First-principles data

compound & symmetry & case & theory & remark & equilibrium charge state over the whole gap [e] \\
\hline
wurtzite ZnO & P63mc & Al on Zn's site next to Na on Zn's site & HSE06 & shallow levels aren't counted & 0 \\
diamond-cubic Ge & Fd-3m & In on Ge's site next to Si on Ge's site & HSE06 & shallow levels aren't counted & -1 \\
zinc-blende InP & F-43m & S on P's site next to Se on P's site & HSE06 & shallow levels aren't counted & 2 \\
C & Fd-3m & B on C's site & HSE06 & shallow levels aren't counted & -1 \\